HSE06 hybrid DFT predicts that B₂O₃ in Fdd2, #43 has a computed minimum vertical gap between the valence and conduction bands of 7.71 eV.
DFT-LDA gives a sheet of MoVS4 in Pmma (2 layers) a cleavage energy Ecl of 0.4 J/m².